Simulation summary

| Crystal | Space group | Theory | Longest center-to-vertex distance in the Ga coordination polyhedron [Å] |
|---|---|---|---|
| orthorhombic intermetallic V2CoGa | Immm | r²SCAN | 3.002 |